- WTe2 [R3m]: r2SCAN+rVV10 calculated direct-gap volume deformation potential aV -1.16 eV, bulk modulus under hydrostatic loading 32.2 GPa
- hexagonal ZnIn2S4 [P-3m1]: r2SCAN+rVV10 calculated direct-gap volume deformation potential aV -0.49 eV, bulk modulus under hydrostatic loading 33.7 GPa
- BaGaTaO5 [C2/c]: r2SCAN calculated direct-gap volume deformation potential aV -3.57 eV, bulk modulus under hydrostatic loading 118 GPa
- Sn3As2Te2S4 [R-3m]: r2SCAN+rVV10 calculated direct-gap volume deformation potential aV 4.47 eV, bulk modulus under hydrostatic loading 41.9 GPa